First-principles data

[r²SCAN] BeSe (P4₂/mnm): E_above_hull = 62 meV per atom, cohesion energy = 4.04 eV atom⁻¹, crystal density = 4.06 g cm⁻³; vs measured: BeSe (F-43m): cohesive energy = 3.76 eV per atom (heats of formation); BeSe (sphalerite, F-43m): density = 4.315 g/cm³
[r²SCAN] BaSr(SeO3)2 (R-3): E_above_hull = 95 meV per atom, cohesion energy = 4.56 eV atom⁻¹, crystal density = 4.42 g cm⁻³
[r²SCAN] Ag₃Cu₂PuO₆ (C2/m): E_above_hull = 62 meV per atom, cohesion energy = 4.23 eV atom⁻¹, crystal density = 7.98 g cm⁻³, SOC-corrected formation energy = -1.197 eV atom⁻¹
[r²SCAN] Na₂UB₂O₇ (C2/c): E_above_hull = 0.0 meV per atom, cohesion energy = 6.09 eV atom⁻¹, crystal density = 4.66 g cm⁻³, SOC-corrected formation energy = -2.777 eV atom⁻¹